Calculated properties

formula & space group & system & theory & remark & result \\
\hline
ordered In$_{0.75}$Ga$_{0.25}$P & P-43m & - & r2SCAN+SOC & - & valence-band spin-orbit splitting Δ$_{SO}$ 0.096 eV; VB spin splitting 0.00 meV; conduction-band spin splitting Δ$_c$ 0.00 meV \\
Cl1 O1 Sc1 & Pmmn & $\mathrm{Cl_{O}}$ & r2SCAN+rVV10 with HSE06 band edges & further charges may be stable & E(+/0) - E$_{VBM}$ 4.30 eV; E$_{CBM}$ - E(+/0) 1.70 eV; E(0/-) - E$_{VBM}$ 4.56 eV; E$_{CBM}$ - E(0/-) 1.44 eV \\
Sr2AgZn6Al & C2/m & - & r2SCAN & - & partial DOS of Sr 4d states at E$_F$ per eV and Sr atom 0.84; partial DOS of Ag 4d states at E$_F$ per eV and Ag atom 0.051; partial DOS of Zn 3d states at E$_F$ per eV and Zn atom 0.008; partial DOS of Al 3p states at E$_F$ per eV and Al atom 0.49 \\
La2AgSb4 & P-4m2 & - & r2SCAN+rVV10 & - & N(E$_F$) with SOC 0.46 per eV per atom \\
Mg8 Pt2 Zn1 & Immm & - & r2SCAN & - & theoretical E$_{gap}$ 0.00 eV \\
Mo2 Te6 W1 & P-6m2 & - & r2SCAN+rVV10 and r2SCAN & - & Fröhlich polaron constant α of conduction electrons 0.065; electron polaron binding energy 1.9 meV; electron polaron effective mass 0.54 m_0; average ħω_LO 30 meV \\
ordered In$_{0.5}$Al$_{0.5}$BO$_3$ & R-3 & - & r2SCAN, harmonic & - & softest optical mode frequency at the Γ point (r2SCAN, negative for an unstable mode) 200 cm^-1; r2SCAN wavenumber of the highest optical mode at Γ excluding the non-analytical term 1258 cm^-1; DFT (r2SCAN) frequency of the lowest-lying period-doubling lattice mode (imaginary taken as negative) 124 cm^-1; wavenumber of the largest imaginary mode at the r²SCAN level (written as negative, 0 if absent) 0 cm^-1; maximum phonon wavenumber at the r2SCAN level 1422 cm^-1; r2SCAN phonon frequency averaged over all modes 571 cm^-1 \\
Cs1 H1 Se1(11-20) surface & R3m & film 14.0 angstroms in thickness & HSE06 & - & surface electron affinity (EA) 1.39 eV \\
Ga7 Se10 & R32 & $\mathrm{Cl_{Se}}$, Wyckoff position 9d at (0.59, 0, 0), chemical potential limit that minimizes the defect formation energy & r2SCAN+rVV10 with HSE06 band edges & further charges may be stable & defect formation energy at the valence band maximum (q = +1) -0.40 eV; defect formation energy at the valence band maximum (q = 0) 1.33 eV; defect formation energy at the valence band maximum (q = -1) 3.04 eV \\
B2 Cr1 Ta2(100) surface & P4/mbm & spin polarization neglected & r2SCAN+rVV10 & - & work function 4.20 eV \\
Ag1 Cu3 Y1 Zn2 & Fmm2 & - & PBEsol & - & bulk modulus K 113 GPa \\
In3 Sn1 Te6 Y2 & C2/m & - & r2SCAN+rVV10 & - & N(E$_F$) with SOC 0.30 per eV per atom \\
Pd6AgAu & P4/mmm & - & r2SCAN & - & occupation n_4d per Pd atom 9.3; barycentre of the filled part of the Pd 4d band referenced to the Fermi energy -2.25 eV; occupation n_4d per Ag atom 9.8; barycentre of the filled part of the Ag 4d band referenced to the Fermi energy -4.16 eV; occupation n_5d per Au atom 9.7; barycentre of the filled part of the Au 5d band referenced to the Fermi energy -3.97 eV \\
Ti$_4$AlN$_3$ MAX phase & - & - & r2SCAN+rVV10 & - & enthalpy of formation -1.71 eV per atom \\
Ga3 Pt1 Y4 & Pmm2 & - & r2SCAN & - & C11 88.8 GPa; C12 72.8 GPa; C13 64.1 GPa; C22 111 GPa; C23 58.0 GPa; C33 121 GPa \\
Fe1 Se2 Tl1(100) surface & C2/m & film 15.4 angstroms in thickness & r2SCAN & not the ground state; doubtful: it includes the strain energy of another functional's geometry & surface energy 0.21 J/m² \\
CdCu & P-6m2 & - & mBEEF & - & density of states within about 0.2 eV of the Fermi energy 0.309 states/eV per atom; Fermi velocity averaged over the Fermi surface 11.96 10⁵ m/s \\
double perovskite Ba$_2$CaTeO$_6$ & - & - & AFQMC on cohesion (with the RPA's size correction) & - & AFQMC cohesive energy 5.13 eV per atom; correlation share of E$_{coh}$ 42.6 % \\
Co1 Cu2 Rh1 Sc4 & R-3m & - & r2SCAN & - & unscreened Drude ħω_p 4.52 eV; unscreened plasma energy (minimum over polarisation directions) 4.32 eV; lowest plasmon energy ħω_pl 13.20 eV; plasmonic FOM (−Re ε/Im ε) at 633 nm 0.24; solar absorptance at zero transmittance 42 %; daylight transmittance of a 10 nm film 38 % \\
β-CrAsO$_4$ & - & - & r2SCAN+U & - & hull distance 19 meV atom⁻¹; D$_{calc}$ 4.70 g cm⁻³ \\
Y2Pt4ZnIn3 & P-4m2 & - & r2SCAN & - & R(589 nm) 56.62 %; n(589 nm) 2.009; Im(ñ) at 589 nm 3.077; n(193 nm) 1.227; Im(ñ) at 193 nm 1.720 \\
O2 Ra1 Tl2 & R-3m & - & r2SCAN+rVV10 & - & hull distance 14 meV atom⁻¹; cohesive energy of the solid 3.85 eV per atom; D$_{calc}$ 9.59 g cm⁻³; ΔE$_f$ with SOC -1.392 eV per atom \\
As1 Cs2 Na1 O4 & P2$_1$/m & - & r2SCAN shifted to the HSE06 gap & - & refractive index n$_b$ at 589 nm 1.68; n (λ = 589 nm, E at 25° to a) 1.69; principal index of refraction at λ = 589 nm with vibration direction 23° from c 1.70 \\
WMo2Ru3 & P-6m2 & (11-20) surface, 6.9 Å film & PBEsol & - & surface energy 3.10 J/m² \\